Calculated properties

D022 hafnium trialuminide by DFT (r2SCAN) → avg. Im ε_inter for λ from 800 to 2500 nm 15
Nb5B6 (space group No. 65) by DFT (r2SCAN) → avg. Im ε_inter for λ from 800 to 2500 nm 38
Pd2CuAu (space group R-3m) by DFT (r2SCAN) → avg. Im ε_inter for λ from 800 to 2500 nm 33
Pd6Cu2Ge (space group C2/m) by DFT (r2SCAN) → avg. Im ε_inter for λ from 800 to 2500 nm 56